- La3Te4 (I-43d): r²SCAN+rVV10 isochoric heat capacity CV at T = 50 K 100.1 J/(mol K), isochoric heat capacity CV at T = 100 K 149.1 J/(mol K), isochoric heat capacity CV at T = 200 K 168.0 J/(mol K), isochoric heat capacity CV at T = 298 K 171.5 J/(mol K), isochoric heat capacity CV at T = 600 K 173.6 J/(mol K), isochoric heat capacity CV at T = 1000 K 174.3 J/(mol K)
- ordered Na2AgAs0.5P0.5 (Amm2, no. 38): r2SCAN isochoric heat capacity CV at T = 50 K 38.4 J/(mol K), isochoric heat capacity CV at T = 100 K 71.6 J/(mol K), isochoric heat capacity CV at T = 200 K 90.8 J/(mol K), isochoric heat capacity CV at T = 298 K 95.6 J/(mol K), isochoric heat capacity CV at T = 600 K 98.8 J/(mol K), isochoric heat capacity CV at T = 1000 K 99.2 J/(mol K)
- TiLaAsO2 (Cmcm, no. 63): r2SCAN isochoric heat capacity CV at T = 50 K 21.0 J/(mol K), isochoric heat capacity CV at T = 100 K 56.5 J/(mol K), isochoric heat capacity CV at T = 200 K 93.5 J/(mol K), isochoric heat capacity CV at T = 298 K 107.5 J/(mol K), isochoric heat capacity CV at T = 600 K 120.0 J/(mol K), isochoric heat capacity CV at T = 1000 K 123.0 J/(mol K)
- Fe2Cs3F9 (P63/mmc, no. 194): r²SCAN+U isochoric heat capacity CV at T = 50 K 109 J/(mol K), isochoric heat capacity CV at T = 100 K 192 J/(mol K), isochoric heat capacity CV at T = 200 K 273 J/(mol K), isochoric heat capacity CV at T = 298 K 308 J/(mol K), isochoric heat capacity CV at T = 600 K 337 J/(mol K), isochoric heat capacity CV at T = 1000 K 344 J/(mol K)
- Cu2BiNaF8 (I422, no. 97): r2SCAN isochoric heat capacity CV at T = 50 K 60 J/(mol K), isochoric heat capacity CV at T = 100 K 142 J/(mol K), isochoric heat capacity CV at T = 200 K 228 J/(mol K), isochoric heat capacity CV at T = 298 K 262 J/(mol K), isochoric heat capacity CV at T = 600 K 289 J/(mol K), isochoric heat capacity CV at T = 1000 K 295 J/(mol K)
- SrMgO2 (Pnma): r2SCAN isochoric heat capacity CV at T = 50 K 11.2 J/(mol K), isochoric heat capacity CV at T = 100 K 34.0 J/(mol K), isochoric heat capacity CV at T = 200 K 66.0 J/(mol K), isochoric heat capacity CV at T = 298 K 80.8 J/(mol K), isochoric heat capacity CV at T = 600 K 94.0 J/(mol K), isochoric heat capacity CV at T = 1000 K 97.6 J/(mol K)
- SrGeIrO6 (P-31c, no. 163): r2SCAN isochoric heat capacity CV at T = 50 K 28.8 J/(mol K), isochoric heat capacity CV at T = 100 K 68.4 J/(mol K), isochoric heat capacity CV at T = 200 K 129.6 J/(mol K), isochoric heat capacity CV at T = 298 K 166.5 J/(mol K), isochoric heat capacity CV at T = 600 K 206.1 J/(mol K), isochoric heat capacity CV at T = 1000 K 217.8 J/(mol K)
- TaO2 (I41/a, no. 88): r2SCAN isochoric heat capacity CV at T = 50 K 8.4 J/(mol K), isochoric heat capacity CV at T = 100 K 23.7 J/(mol K), isochoric heat capacity CV at T = 200 K 45.3 J/(mol K), isochoric heat capacity CV at T = 298 K 57.0 J/(mol K), isochoric heat capacity CV at T = 600 K 69.3 J/(mol K), isochoric heat capacity CV at T = 1000 K 72.6 J/(mol K)
- quartz-type BPO4 (P3121): r2SCAN isochoric heat capacity CV at T = 100 K 22.8 J/(mol K), isochoric heat capacity CV at T = 200 K 54.0 J/(mol K), isochoric heat capacity CV at T = 298 K 78.6 J/(mol K), isochoric heat capacity CV at T = 600 K 119.4 J/(mol K), isochoric heat capacity CV at T = 1000 K 136.8 J/(mol K)
- In4CdP4S (R3m, no. 160): r²SCAN+rVV10 isochoric heat capacity CV at T = 50 K 77 J/(mol K), isochoric heat capacity CV at T = 100 K 137 J/(mol K), isochoric heat capacity CV at T = 200 K 204 J/(mol K), isochoric heat capacity CV at T = 298 K 226 J/(mol K), isochoric heat capacity CV at T = 600 K 243 J/(mol K), isochoric heat capacity CV at T = 1000 K 247 J/(mol K)
- hexagonal Fe2P: r2SCAN isochoric heat capacity CV at T = 50 K 9.0 J/(mol K), isochoric heat capacity CV at T = 100 K 31.5 J/(mol K), isochoric heat capacity CV at T = 200 K 56.4 J/(mol K), isochoric heat capacity CV at T = 298 K 65.4 J/(mol K), isochoric heat capacity CV at T = 600 K 72.3 J/(mol K), isochoric heat capacity CV at T = 1000 K 73.8 J/(mol K) [measured: heat capacity = 74.99 J/(mol K) (298 K)]
- GaHg2AgS4 (I-42m, no. 121): r2SCAN isochoric heat capacity CV at T = 50 K 77.6 J/(mol K), isochoric heat capacity CV at T = 100 K 124.0 J/(mol K), isochoric heat capacity CV at T = 200 K 170.4 J/(mol K), isochoric heat capacity CV at T = 298 K 184.8 J/(mol K), isochoric heat capacity CV at T = 600 K 196.0 J/(mol K), isochoric heat capacity CV at T = 1000 K 198.4 J/(mol K)
- Al2TeSe2 (I41md, no. 109): r²SCAN+rVV10 isochoric heat capacity CV at T = 50 K 40.0 J/(mol K), isochoric heat capacity CV at T = 100 K 70.5 J/(mol K), isochoric heat capacity CV at T = 200 K 101.5 J/(mol K), isochoric heat capacity CV at T = 298 K 113.0 J/(mol K), isochoric heat capacity CV at T = 600 K 121.5 J/(mol K), isochoric heat capacity CV at T = 1000 K 123.5 J/(mol K)
- Y7GdO12 (I212121, no. 24): r2SCAN isochoric heat capacity CV at T = 50 K 50 J/(mol K), isochoric heat capacity CV at T = 100 K 160 J/(mol K), isochoric heat capacity CV at T = 200 K 328 J/(mol K), isochoric heat capacity CV at T = 298 K 404 J/(mol K), isochoric heat capacity CV at T = 600 K 472 J/(mol K), isochoric heat capacity CV at T = 1000 K 488 J/(mol K)
- paramontroseite VO2 (Pnma): r²SCAN+U isochoric heat capacity CV at T = 50 K 4.2 J/(mol K), isochoric heat capacity CV at T = 100 K 16.5 J/(mol K), isochoric heat capacity CV at T = 200 K 40.2 J/(mol K), isochoric heat capacity CV at T = 298 K 54.0 J/(mol K), isochoric heat capacity CV at T = 600 K 68.4 J/(mol K), isochoric heat capacity CV at T = 1000 K 72.3 J/(mol K) [measured: V2O4 (P21/c): heat capacity = 115.4 J/(mol K) (298.15 K)]
- TeO2 (Ima2, no. 46): r2SCAN isochoric heat capacity CV at T = 50 K 16.2 J/(mol K), isochoric heat capacity CV at T = 100 K 31.5 J/(mol K), isochoric heat capacity CV at T = 200 K 49.8 J/(mol K), isochoric heat capacity CV at T = 298 K 59.4 J/(mol K), isochoric heat capacity CV at T = 600 K 69.9 J/(mol K), isochoric heat capacity CV at T = 1000 K 72.9 J/(mol K) [measured: TeO2 (P41212): heat capacity = 63.9 J/(mol K) (298 K)]